Computed values

Crystal, Space group, System, Method, Result
monoclinic Sr2FeSbO6, C2/m, -, r²SCAN+U, total magnetic moment per atom 0.00 μ_B/atom
Bi3Sb2Te2, C2/m, -, r²SCAN, volume per atom 35.7 A^3/atom
AlTiN2, P4/mmm, -, r²SCAN, dω/dP of the highest-frequency phonon 3.8 cm-1/GPa; −d ln ω_max/d ln V 1.72; minimum mode Grüneisen parameter for frequencies at or above 50 cm-1 1.67; bulk modulus 277 GPa
monoclinic Bi3SbS6, P2_1/m, "(0 0 1) surface, outermost layer S, subsurface Bi, from the bulk band edges", HSE, conduction band minimum below the vacuum level 4.19 eV
monoclinic C12H18N2O2, C2/c, -, r²SCAN+rVV10, energy above the convex hull 166 meV atom⁻¹; cohesive energy per atom 4.60 eV/atom; theoretical density 1.39 g/cc
SrLa2YIr, P4/mmm, -, r²SCAN, Vzz at the Y nucleus -16.7 ×10²¹ V/m²; asymmetry parameter of the electric field gradient at Y 0.00
Ti3Mn2Ag, P4/mmm, -, r²SCAN, mean atoms-in-molecules (AIM) charge on Ti 1.15 e; mean atoms-in-molecules (AIM) charge on Mn -1.28 e; mean atoms-in-molecules (AIM) charge on Ag -0.89 e
monoclinic Sr5Ru2N6, C2/c, -, r²SCAN, nearest-neighbour bond length d(Ru–N) 1.83 Å; nearest-neighbour bond length d(Sr–N) 2.52 Å
monoclinic Li3Ba2NbN4, C2/c, -, "HSE06, of the electrons alone, at long wavelengths", index of refraction 2.288; Δn 0.044
tetragonal Cu4TiS4, I-42m, phosphorus replacing sulfur, "the study of a defect (r²SCAN, against HSE06's band edges)", "formation energy of the defect with the Fermi level at mid-gap, under growth conditions that favour it 0.87 eV"
triclinic Y7Ta3O18, P-1, -, r²SCAN, mh* along [1−10] 1.1 m0; mh* along [110] 2.7 m0; effective hole mass along the crystallographic c axis 14 m0
orthorhombic CaY3Pt2, Pmc2_1, -, r²SCAN, elastic constant C44 14.8 GPa; elastic constant C55 25.5 GPa; elastic constant C66 23.2 GPa